Simulation summary

Gd2Zn17 [No. 166] by r2SCAN => unit cell volume (hexagonal axes) 886.9 Å³, number of atoms in the cell 57
L10 CoFe by PBEsol => cell volume 20.52 Å³, number of atoms in the cell 2, volume per atom 10.26 Å³
Ga2NP [No. 8] by HSE06 => conventional cell volume (16 atoms) 247.8 Å³, volume per atom 15.49 Å³
HgZn4Se3Te2 [Imm2] by PET-OMat-S (machine-learned potential) => unit cell volume 545.6 Å³, number of formula units Z 2
BeZn4Se5 [No. 119] by PBE => volume of the unit cell 443.8 Å³, number of formula units Z 2
LiRhBi3 [No. 197] by r2SCAN+D4 => volume of the conventional unit cell 970.4 Å³, number of formula units Z 8
SiS2 [P21/c] by rVV10 => cell volume (12 atoms) 277.4 Å³, volume per atom 23.12 Å³
FeRh2In [No. 225] by HSE06 => unit cell volume (Z = 4) 240.0 Å³, volume per atom 15.00 Å³
AuInSi [I4mm] by rev-vdW-DF2 => unit-cell volume (Z = 2) 119.7 Å³
Cu2InS3 [No. 9] by r2SCAN => unit cell volume (24 atoms) 475.4 Å³
Si4Sn3Ge [Pm] by PET-MAD-S 1.6 (machine-learned potential) => conventional cell volume 412.9 Å³, number of atoms in the cell 16
InB2N2P [No. 156] by r2SCAN => conventional cell volume (Z = 1) 66.72 Å³, volume per atom 11.12 Å³
ThAsN [No. 129] by r2SCAN => unit-cell volume (Z = 2) 108.8 Å³
RuPdAs [F-43m] by r2SCAN => cell volume 189.7 Å³, number of atoms in the cell 12
TaNb2N3 [P-6m2] by PBEsol => unit cell volume 63.90 Å³, number of formula units Z 1
KLuO2 [No. 194] by r2SCAN+D3(BJ)-ATM => unit cell volume 120.5 Å³, number of atoms in the cell 8, volume per atom 15.06 Å³